Computed values

1. Ga₂Ni₄Hf₄SbAs [I4̄2m]: r2SCAN meta-GGA unit cell volume (24 atoms) 409.9 Å³
2. La4N2O3 [P-6m2]: GGA-PBE unit cell volume 164.8 Å³, number of formula units Z 1, volume per atom 18.31 Å³
3. RuAg₃Cl₈ [C222]: r2SCAN+rVV10 unit cell volume 574.8 Å³, number of formula units Z 2, volume per atom 23.95 Å³
4. AuCu [Pm-3m]: r2SCAN meta-GGA unit cell volume 29.00 Å³, number of atoms in the cell 2